Simulation summary

compound	space group	case	functional	remark	formation energy from the elements [eV per atom]
FePb2	Fmmm, #69	-	BLYP	-	0.35
ordered GdCoSi0.5Ge2.5	Amm2, #38	-	MACE-MPA-0 (machine-learned potential)	-	-0.56
Li3MgGeP3	C2221	no spin	r2SCAN	-	-0.61
KCeCu2P2	P-3m1, #164	-	r2SCAN	-	-0.83
C11H14BCoF4	Cc, #9	-	r²SCAN+rVV10	-	-0.53
CuMgP2O7	P-1	-	r²SCAN+U	-	-2.38
Mg2Zr2Au2AgZn	P-4m2	-	HSE06	-	-0.43
Mn3Se2S	Cmcm, #63	-	r²SCAN+rVV10	-	-0.98
HfZrCdC	C2/m, #12	superlattice with a 2 + 2 repeat	SOGGA	doubtful: it includes the strain energy of another functional's geometry	-0.64
ScAu4In	Cmmm, #65	-	r2SCAN	-	-0.54
Al2WSiON4	P3m1, #156	-	r2SCAN	-	-1.53
Li2HgSiSe3Te	Cm, #8	-	PET-OMat-S (machine-learned potential)	-	-0.66
Li4SrYb2P4	Immm, #71	-	r2SCAN	-	-1.10
AgCu2NiCl6	R-3, #148	-	r²SCAN+U	-	-0.72
Au4SnBi	F-43m, #216	-	r2SCAN	-	0.03
K2CeNb5O15	P4/mbm	-	r²SCAN+U	-	-3.09